{"formula": "sodium gold arsenide Na2AuAs", "sg": "Cmcm, no. 63", "xc": "HSE06 with spin-orbit coupling", "inversion energy by HSE06 (negative if inverted) [eV]": 0.72, "band gap by HSE06 with spin-orbit coupling [eV]": 0.62, "topological band gap by HSE06 [eV]": 0.00}